Simulation summary

Compound  Space group  Method  Total magnetic moment [μB per formula unit]
Sr16Cu8O23  P-1  r2SCAN+U  0.00